First-principles data

Within DD-RSH-CAM, a F dopant on a S site (FS) in W3Se4S2 in P-6m2, hexagonal (remark: The perfect crystal gains by a distortion that a defect or a carrier set off in another calculation, so it is probably unstable at 0 K, and these numbers are for the undistorted form) is found to have a transition level above valence band (+1/0) of 0.30 eV and a transition level below conduction band (+1/0) of 0.87 eV.
Within HSE06, S on Cl's site in C7H6Cl2N4 in P21/c (site 4e at 0.39 0.1 0.78) is found to have a transition level above valence band (+1/0) of 0.69 eV, a transition level below conduction band (+1/0) of 2.96 eV, a transition level above valence band (0/-1) of 2.27 eV and a transition level below conduction band (0/-1) of 1.38 eV.